Calculated properties

Al(111) on LiF(001) (rock salt structure) by r2SCAN+rVV10 with HSE06 band edges -> electron barrier 5.05 eV
Hf(101̄0) contact to 1L phosphorene by r2SCAN+rVV10 with HSE06 band edges (remark: the sheet didn't stay whole; this method failed a lab check: a barrier's change between two contacts, against spectra) -> electron barrier 1.09 eV, hole barrier 0.427 eV
InAs(110) with a Dy overlayer by r2SCAN with HSE06 band edges (remark: this method failed a lab check: a barrier's change between two contacts on one III–V crystal; this method failed a lab check: a barrier's change between two nitrides or other such compounds on Si or Ge; 4f levels left out) -> electron barrier -0.413 eV, hole barrier 0.662 eV
Fm-3m Pd(111) on I-42d CuAlTe2(110) by r2SCAN+rVV10 with HSE06 band edges (remark: this method failed a lab check: a barrier's change between two metals on one substrate) -> electron barrier 1.31 eV, hole barrier 0.804 eV
GaAs(001) with a TiSi overlayer by r2SCAN with HSE06 band edges (remark: this method failed a lab check: a barrier's change between two contacts on one III–V crystal; this method failed a lab check: a barrier's change between two nitrides or other such compounds on Si or Ge) -> electron barrier 0.62 eV, hole barrier 0.61 eV
Pm-3m ThRh3(100) on Pnma MgB4(101) by r2SCAN+rVV10 with HSE06 band edges (remark: this method failed a lab check: a barrier's change between two metals on one substrate) -> electron barrier 0.82 eV, hole barrier -0.14 eV
CaAg(111) [Cmcm] on a Ba₂PbO₄(001) [I4/mmm] substrate by r2SCAN+rVV10 with HSE06 band edges (remark: this method failed a lab check: a barrier's change between two metals on one substrate) -> electron barrier -0.15 eV, hole barrier 2.56 eV
Ge substituting for Si at the Al(001)/Si(001) interface, areal density 1.69 × 10¹⁴ cm⁻² by r2SCAN (remark: an idealized interface; this method failed its lab check) -> electron barrier 0.62 eV, hole barrier 0.16 eV
4H-SiC(0001̄) with a Ni₂In₃ overlayer by r2SCAN with HSE06 band edges (remark: this method failed its lab check) -> electron barrier 1.76 eV, hole barrier 1.37 eV
AlN(0001̄) with an Y₂C overlayer by r2SCAN with HSE06 band edges (remark: this method failed its lab check) -> electron barrier 1.75 eV, hole barrier 3.86 eV
Y₂BiO₂(001) [I4/mmm] on a HfSe₃(001) [P2₁/m] substrate by r2SCAN+rVV10 with HSE06 band edges (remark: this method failed a lab check: a barrier's change between two metals on one substrate) -> electron barrier -0.01 eV, hole barrier 0.84 eV
Co(0001) coating on baddeleyite-type ZrO₂(1̄11) by r2SCAN+rVV10 with HSE06 band edges -> electron barrier 1.58 eV
VSe₂ contact to 1L MoSi₂N₄ by r2SCAN+rVV10 with HSE06 band edges (remark: this method failed a lab check: a barrier's change between two contacts, against spectra) -> electron barrier 1.57 eV, hole barrier 0.810 eV
P63/mmc Zn(0001) on P63mc AlN(10-10) by r2SCAN+rVV10 with HSE06 band edges (remark: this method failed a lab check: a barrier's change between two metals on one substrate) -> electron barrier 2.69 eV, hole barrier 2.96 eV
Bi₄Se₃(0001) [R3̄m] on a CdSe(101̄0) [P6₃mc] substrate by r2SCAN+rVV10 with HSE06 band edges (remark: this method failed a lab check: a barrier's change between two metals on one substrate) -> electron barrier 0.265 eV, hole barrier 1.19 eV
ZnO(101̄0) with an Au₃Zn overlayer by r2SCAN with HSE06 band edges (remark: this method failed its lab check) -> electron barrier 0.25 eV, hole barrier 2.25 eV